Calculated properties

1. Ag₃SO₄F (space group #215), -3% uniaxial strain along [110]: r2SCAN energy difference ΔE with respect to the unstrained lattice 0.960 meV/atom, uniaxial stress σ (positive in tension) -0.772 GPa
2. thiourea (CH₄N₂S) (space group #62), +2.4% uniaxial strain along [001], other dimensions held: PET-MAD-S 1.6+D3(BJ) (machine-learned potential) energy difference ΔE with respect to the unstrained lattice 0.350 meV/atom, uniaxial stress σ (positive in tension) 0.375 GPa
3. MgCu2SiS4 (space group Pmn21), -1.2% biaxial strain in the (010) plane: SCAN+rVV10 energy difference ΔE with respect to the unstrained lattice 2.591 meV/atom, mean biaxial stress (tension positive) -1.645 GPa
4. zinc-blende GaSb (space group #216), -2.4% biaxial strain in the (001) plane: PBEsol energy difference ΔE with respect to the unstrained lattice 9.567 meV/atom, mean biaxial stress (tension positive) -2.066 GPa
5. ordered Hg₀.₄Zn₀.₆S (space group #160), +2% uniaxial strain along [11-20], other dimensions held: PBEsol energy difference ΔE with respect to the unstrained lattice 2.536 meV/atom, uniaxial stress σ (positive in tension) 1.867 GPa
6. Al₄N₃P (space group #215), +2.25% biaxial strain in the (001) plane: LDA energy difference ΔE with respect to the unstrained lattice 8.029 meV/atom, mean biaxial stress (tension positive) 4.642 GPa
7. Ta₄Au (space group #69), -1% biaxial strain in the (010) plane: PET-OMAD-S (machine-learned potential) energy difference ΔE with respect to the unstrained lattice 2.323 meV/atom, mean biaxial stress (tension positive) -2.204 GPa
8. trigonal Se (space group #152), -0.8% biaxial strain in the (11-20) plane: rev-vdW-DF2 energy difference ΔE with respect to the unstrained lattice 0.747 meV/atom, mean biaxial stress (tension positive) -0.542 GPa
9. fcc Rh, +1% uniaxial strain along [110]: MEAM (force field) energy difference ΔE with respect to the unstrained lattice 1.701 meV/atom, uniaxial stress σ (positive in tension) 3.919 GPa
10. ordered Sn₀.₅Ge₀.₅ (space group #216), +1.5% biaxial strain in the (001) plane: PET-OMat-S (machine-learned potential) energy difference ΔE with respect to the unstrained lattice 2.438 meV/atom, mean biaxial stress (tension positive) 0.894 GPa
11. Mg₂HfTiO₆ (space group #146), +0.75% uniaxial strain along [0001]: r2SCAN energy difference ΔE with respect to the unstrained lattice 0.456 meV/atom, uniaxial stress σ (positive in tension) 1.817 GPa
12. Ir3Cd7 (space group Im-3m), -1% biaxial strain in the (111) plane: CHGNet 0.3.0 (machine-learned potential) energy difference ΔE with respect to the unstrained lattice 0.796 meV/atom, mean biaxial stress (tension positive) -0.661 GPa
13. Sb₂O₅ (space group #43), -2% biaxial strain in the (001) plane: r2SCAN energy difference ΔE with respect to the unstrained lattice 4.089 meV/atom, mean biaxial stress (tension positive) -2.203 GPa
14. Au₂Pb₃ (space group #194), +0.5% biaxial strain in the (0001) plane: PET-MAD-S 1.6 (machine-learned potential) energy difference ΔE with respect to the unstrained lattice 0.272 meV/atom, mean biaxial stress (tension positive) 0.317 GPa
15. Co₂Ni₃Si₁₀ (space group #71), +2.4% biaxial strain in the (001) plane, other dimensions held: MACE-MPA-0 (machine-learned potential) energy difference ΔE with respect to the unstrained lattice 17.43 meV/atom, mean biaxial stress (tension positive) 8.057 GPa
16. wurtzite AlAs (space group P63mc), -2.4% uniaxial strain along [0001]: PET-MAD-S 1.6 (machine-learned potential) energy difference ΔE with respect to the unstrained lattice 5.903 meV/atom, uniaxial stress σ (positive in tension) -3.411 GPa